Calculated properties

formula & space group & functional & remark & result \\
\hline
BiSbS$_{3}$ & C2/m & r²SCAN+rVV10 & elastically unstable & second-order elastic constant C$_{11}$ 49.1 GPa; second-order elastic constant C$_{12}$ 26.3 GPa; second-order elastic constant C$_{13}$ 13.3 GPa; second-order elastic constant C$_{22}$ 89.1 GPa; second-order elastic constant C$_{23}$ 28.3 GPa; second-order elastic constant C$_{33}$ 58.0 GPa \\
C$_{10}$H$_{22}$Br$_{2}$N$_{2}$ & C2/c & r²SCAN+rVV10 & - & second-order elastic constant C$_{11}$ 17.8 GPa; second-order elastic constant C$_{12}$ 10.0 GPa; second-order elastic constant C$_{13}$ 7.3 GPa; second-order elastic constant C$_{22}$ 25.7 GPa; second-order elastic constant C$_{23}$ 11.6 GPa; second-order elastic constant C$_{33}$ 19.4 GPa \\
KZr$_{2}$F$_{8}$ & C2/m & r²SCAN & - & second-order elastic constant C$_{46}$ -11.9 GPa \\
TiNbAu & P4/nmm & r²SCAN & - & second-order elastic constant C$_{11}$ 218 GPa; second-order elastic constant C$_{12}$ 118 GPa; second-order elastic constant C$_{13}$ 133 GPa; second-order elastic constant C$_{33}$ 233 GPa; second-order elastic constant C$_{44}$ 50.5 GPa; second-order elastic constant C$_{66}$ 74.0 GPa \\